Computed values

Formula & Space group & Theory & Remark & Result \\
\hline
Ta2PtAg3 & R-3m & DFT (PBEsol) & - & unit cell volume (hexagonal axes) 302.6 Å³; number of formula units Z 3 \\
CsLi2Au4 & P4/mmm & DFT (r2SCAN) & - & unit cell volume (Z = 1) 153.9 Å³ \\
HfO2 (hafnium oxide) & P4_2/nmc & DFT (PBE) & - & unit cell volume (6 atoms) 68.02 Å³; volume per atom 11.34 Å³ \\
CoWO3(BO3) & P1 & r2SCAN+U & - & unit cell volume (36 atoms) 362.5 Å³ \\
GaB3N4 & Imm2 & GFN1-xTB (tight binding) & doubtful: it relaxed to a cell whose proportions differ from the given one's by over 8% & unit cell volume 187.7 Å³; number of formula units Z 2 \\
Nb (niobium) & Pmma & DFT (r2SCAN) & - & unit cell volume (12 atoms) 217.3 Å³ \\
H2Cd2O3 & P-3m1 & BEEF-vdW & - & unit cell volume (7 atoms) 86.26 Å³; volume per atom 12.32 Å³ \\
La2Ti2SiO9 & C2/m & DFT (PBEsol) & - & unit cell volume (Z = 4) 687.9 Å³; volume per atom 12.28 Å³ \\
TiVGe2Si2 & C2 & DFT (r2SCAN) & - & unit cell volume 169.9 Å³; number of atoms in the cell 12 \\
zinc blende tantalum carbide & - & WC & - & unit cell volume (Z = 4) 110.5 Å³ \\
LiCrF5 & P2_1/c & r2SCAN+U & - & unit cell volume (Z = 4) 303.0 Å³ \\
La3AuO & Pnma & r2SCAN+rVV10 & - & unit cell volume (Z = 4) 502.0 Å³ \\
Ag3AuIn4N4I4 & C2 & PBE+D3(BJ) & - & unit cell volume 786.3 Å³; number of formula units Z 2 \\
ZrSSe & P3m1 & rev-vdW-DF2 & - & unit cell volume 72.05 Å³; number of atoms in the cell 3 \\
Ni2SiO4 & Fd-3m & r2SCAN+U+rVV10 & - & unit cell volume (Z = 8) 519.1 Å³ \\
ScCoB2 & Cmcm & DFT (r2SCAN) & - & unit cell volume (16 atoms) 160.3 Å³ \\
BaMg3ThN4 & R-3m & DFT (r2SCAN) & - & unit cell volume (hexagonal axes, Z = 6) 845.6 Å³; volume per atom 15.66 Å³ \\
Hg5O4I2 & P-1 & r2SCAN+D4 & - & unit cell volume 275.6 Å³; number of formula units Z 1 \\
Lu3InGe4O14 & R-3m & DFT (r2SCAN) & - & unit cell volume (hexagonal axes) 706.2 Å³; number of atoms in the cell 66 \\
TaW2N3 & R32 & hybrid DFT (HSE06) & - & unit cell volume (hexagonal axes, 18 atoms) 184.3 Å³; volume per atom 10.24 Å³ \\
RbGdSe2 & R-3m & DFT (r2SCAN) & - & unit cell volume (hexagonal axes) 376.6 Å³; number of formula units Z 3 \\
TiSnP2N6 & Imm2 & DFT (PBEsol) & - & unit cell volume (20 atoms) 266.6 Å³ \\
TiNi6Pb & P4/mmm & WC & - & unit cell volume (8 atoms) 98.75 Å³ \\
BaSiP2 & I-42d & r2SCAN+rVV10 & - & unit cell volume (16 atoms) 389.8 Å³ \\